DFT results

C₇H₂Ag₂O₆ (C2/c), holes / r2SCAN + SOC / Seebeck coefficient at 600 K (doping 1e+18 per cm³) 709 μV/K / Seebeck coefficient at 600 K (doping 1e+19 per cm³) 511 μV/K / Seebeck coefficient at 600 K (doping 1e+20 per cm³) 315 μV/K / Seebeck coefficient at 600 K (doping 1e+21 per cm³) 136 μV/K